## YNiInSi2 in I-4m2, tetragonal
MACE-MPA-0 (machine-learned potential) results
volume: 17.7 Å³/atom